Compound; Symmetry; Method; Remark; Result
NiSn; P63/mmc; SevenNet-l3i5 (machine-learned potential); -; "volume of the unit cell 69.43 Å³; number of formula units Z 2; volume per atom 17.36 Å³"
Pb3Eu; Pm-3m; DFT (PBE); -; "volume of the unit cell 122.8 Å³; number of formula units Z 1"
orthorhombic Cr7C3; -; DFT (PBEsol); -; volume of the unit cell (40 atoms) 364.0 Å³
In2SrAs2; P63/mmc; r²SCAN+D3; -; "volume of the unit cell (10 atoms) 280.2 Å³; volume per atom 28.02 Å³"
HfZrGe2O8; Cm; DFT (PBEsol); -; "volume of the unit cell 307.8 Å³; number of formula units Z 2"
AlAuS2; R3m; LAK; -; volume of the unit cell (hexagonal axes, Z = 3) 229.2 Å³
δ-WN; P-6m2; DFT (PBE); -; volume of the unit cell (2 atoms) 20.67 Å³
Al2GaB2N5; R3m; r2SCAN meta-GGA; -; volume of the unit cell (hexagonal axes, Z = 3) 265.2 Å³
Al7NiPt2Ru4; P4mm; MACE-MPA-0 (machine-learned potential); -; "volume of the unit cell 190.6 Å³; number of formula units Z 1; volume per atom 13.61 Å³"
AlZnY2; Fm-3m; HSEsol; -; "volume of the unit cell 361.8 Å³; number of atoms in the cell 16; volume per atom 22.61 Å³"
α-AuTi3; -; EAM (force field); -; "volume of the unit cell 72.28 Å³; number of formula units Z 1"
MgSiO3 ilmenite; -; rigid-ion Morse (force field); -; volume of the unit cell (hexagonal axes, 30 atoms) 277.7 Å³
Al2Cd2SiGeO8F2; C2; DFT (PBEsol); -; "volume of the unit cell 350.1 Å³; number of formula units Z 2"
NiMnS2; P-4m2; rev-vdW-DF2; -; "volume of the unit cell (Z = 1) 64.35 Å³; volume per atom 16.09 Å³"
Nb2N; I41/amd; r2SCAN meta-GGA; -; "volume of the unit cell 159.8 Å³; number of atoms in the cell 12"
Al3GaIn2P3As3; Cm; DFT (PBEsol); -; volume of the unit cell (24 atoms) 556.3 Å³
AgPtZrMg; F-43m; r2SCAN meta-GGA; -; volume of the unit cell (Z = 4) 287.7 Å³
Pt6Rh2Ru; C2/m; r²SCAN-L; -; volume of the unit cell (Z = 2) 271.7 Å³
Zn7Cu; R-3m; MACE-MPA-0 (machine-learned potential); doubtful; volume of the unit cell (hexagonal axes, 24 atoms) 343.2 Å³
Ir2BaP2; P3121; r2SCAN meta-GGA; -; "volume of the unit cell 293.9 Å³; number of atoms in the cell 15"
InY5; P4/mmm; DFT (PBEsol); -; "volume of the unit cell 176.0 Å³; number of atoms in the cell 6; volume per atom 29.34 Å³"
RhBiS; P213; r²SCAN+rVV10; -; volume of the unit cell (12 atoms) 233.8 Å³
Ti6SiSb2; P-62m; r2SCAN meta-GGA; -; "volume of the unit cell 160.1 Å³; number of formula units Z 1"
C6H11NO5; P1; HSE06+D3; -; "volume of the unit cell 182.6 Å³; number of formula units Z 1; volume per atom 7.938 Å³"
Co2RuV; P4/mmm; DFT-LDA; -; "volume of the unit cell 44.51 Å³; number of atoms in the cell 4"
Al3Se2; R-3m; MS1; -; volume of the unit cell (hexagonal axes, 15 atoms) 295.3 Å³
Sb2SeTe2; R3m; PET-OMat-S+D3(BJ) (machine-learned potential); -; "volume of the unit cell (hexagonal axes) 449.4 Å³; number of formula units Z 3"
MoZrSi; Pnma; r2SCAN meta-GGA; -; "volume of the unit cell 202.3 Å³; number of atoms in the cell 12"
Tl3Ho5; C2/c; r2SCAN meta-GGA; -; "volume of the unit cell (Z = 4) 908.5 Å³; volume per atom 28.39 Å³"
MoHgO4; C2/c; r2SCAN meta-GGA; -; "volume of the unit cell 330.7 Å³; number of formula units Z 4"
CdPbTeO6; P312; DFT (PBEsol); -; "volume of the unit cell 116.0 Å³; number of atoms in the cell 9"
SnGe7; Amm2; DFT (PBEsol); -; volume of the unit cell (16 atoms) 390.0 Å³